DFT results

Cr₇Nb₆ (space group No. 166) / r²SCAN / volume magnetization μ0M 0.016 T / spin polarization at EF 2 %
NbNa₂Br₆ (space group No. 148) / r²SCAN+rVV10 / volume magnetization μ0M 0.044 T
Np₃Tl₃GeS₈ (space group No. 166) / r²SCAN+rVV10 / volume magnetization μ0M 0.28 T
SnPuRb₂Te₄ (space group No. 10) / r²SCAN+rVV10 / volume magnetization μ0M 0.18 T / spin polarization at EF 16 %
YbYAl6(BO3)8 (space group R32) / r²SCAN / volume magnetization μ0M 0.033 T
Pu₂O₂Te (space group No. 139) / r²SCAN / volume magnetization μ0M 1.15 T / spin polarization at EF 100 %
UNiS₃ (space group No. 62) / r²SCAN / volume magnetization μ0M 0.25 T / spin polarization at EF 72 %
Rh₂NiMgB (space group No. 123) / r²SCAN / volume magnetization μ0M 0.16 T / spin polarization at EF -71 %
Pd₆Zr₅Hf (space group No. 12) / r²SCAN / volume magnetization μ0M 0.024 T / spin polarization at EF 11 %
monoclinic K3Fe(CN)6 (space group P21/c) / r²SCAN / volume magnetization μ0M 0.040 T
V₃CrO₁₀ (space group No. 115) / r²SCAN+U+rVV10 / volume magnetization μ0M 0.068 T / spin polarization at EF 100 %
CeK₂RbCl₆ (space group No. 14) / r²SCAN+U / volume magnetization μ0M 0.034 T
InAu₂Zr₃ (space group No. 123) / r²SCAN / volume magnetization μ0M 0.006 T / spin polarization at EF 0.0 %
NiCoLaH₆ (space group No. 187) / r²SCAN / volume magnetization μ0M 0.19 T / spin polarization at EF -51 %